Calculated properties

## Ba2ZrFeO6 (Fm-3m)
SCAN results
remark: doubtful
unit cell volume: 518.5 Å³
number of formula units Z: 4

## tetragonal KNaSr3Ir8Si8 (I4mm)
r²SCAN+rVV10 results
unit cell volume: 782.9 Å³
number of atoms in the cell: 42

## C4Si (R-3m)
non-SCC DFTB+LJ (tight binding) results
unit cell volume (hexagonal axes, Z = 6): 245.5 Å³

## w-BN
PET-MAD-S 1.6 (machine-learned potential) results
unit cell volume (Z = 2): 23.56 Å³

## Ga3AlPSb3 (Amm2)
r2SCAN meta-GGA results
unit cell volume (16 atoms): 428.5 Å³
volume per atom: 26.78 Å³

## Ir2Ga3 (P-3m1)
r²SCAN+rVV10 results
unit cell volume: 77.95 Å³
number of formula units Z: 1

## Cr4Al (I4/m)
PET-OMat-S (machine-learned potential) results
unit cell volume (10 atoms): 120.2 Å³
volume per atom: 12.02 Å³

## tetragonal MnBiO4 (I4_1/amd)
r²SCAN+rVV10 results
unit cell volume: 331.2 Å³
number of atoms in the cell: 24